DFT results

With DFT (r2SCAN), we obtain for Ca$_{2}$NbO$_{6}$Y (space group P2$_{1}$/c) (at T = 300 K) a cubic forces at classical thermal displacements percent of harmonic of 16, a four phonon percent of heat carrying phonons scattering of 20 and a tunnelling percent of conductivity of 25.

With DFT (r2SCAN), we obtain for Pt (at T = 600 K) a cubic forces at classical thermal displacements percent of harmonic of 22, a four phonon percent of heat carrying phonons scattering of 15 and a tunnelling percent of conductivity of 1.

Calculations on Ru$_{7}$Ta (space group P$\bar{6}$m2) (at T = 600 K) with DFT (r2SCAN) yield a cubic forces at classical thermal displacements percent of harmonic of 19, a four phonon percent of heat carrying phonons scattering of 23 and a tunnelling percent of conductivity of 4.

With DFT (r2SCAN), we obtain for Ge$_{3}$Hf$_{5}$ (space group P6$_{3}$/mcm) (at T = 600 K) a cubic forces at classical thermal displacements percent of harmonic of 17, a four phonon percent of heat carrying phonons scattering of 7 and a tunnelling percent of conductivity of 4.

Calculations on triclinic CuO$_{4}$W (at T = 300 K) with DFT (r2SCAN) yield a cubic forces at classical thermal displacements percent of harmonic of 14, a four phonon percent of heat carrying phonons scattering of 12 and a tunnelling percent of conductivity of 4.

With r2SCAN+U, we obtain for Y2MnCrO6 (space group P21/c) (at 600 K) a cubic forces at classical thermal displacements percent of harmonic of 19, a four phonon percent of heat carrying phonons scattering of 9 and a tunnelling percent of conductivity of 18.

Calculations on MgCrF4 (space group C2/c) (at 600 K) with r2SCAN+U yield a cubic forces at classical thermal displacements percent of harmonic of 28, a four phonon percent of heat carrying phonons scattering of 22 and a tunnelling percent of conductivity of 30.

With DFT (r2SCAN), we obtain for ZnS (space group P63mc) (at 600 K) a cubic forces at classical thermal displacements percent of harmonic of 28, a four phonon percent of heat carrying phonons scattering of 31 and a tunnelling percent of conductivity of 5.

Calculations on C$_{6}$Mn$_{2}$N$_{6}$Ru (space group P$\bar{3}$1m) (at T = 300 K) with DFT (r2SCAN) yield a cubic forces at classical thermal displacements percent of harmonic of 16.

Calculations on Au$_{2}$CaO$_{4}$ (space group I4$_{1}$/a) (at T = 300 K) with DFT (r2SCAN) yield a cubic forces at classical thermal displacements percent of harmonic of 14, a four phonon percent of heat carrying phonons scattering of 4 and a tunnelling percent of conductivity of 2.

With DFT (r2SCAN), we obtain for Al$_{3}$Pd$_{5}$ (space group Pbam) (at T = 600 K) a cubic forces at classical thermal displacements percent of harmonic of 27, a four phonon percent of heat carrying phonons scattering of 18 and a tunnelling percent of conductivity of 22.

With DFT (r2SCAN), we obtain for MgAgAs-type AuHoSn (at T = 600 K) a cubic forces at classical thermal displacements percent of harmonic of 23, a four phonon percent of heat carrying phonons scattering of 12 and a tunnelling percent of conductivity of 2.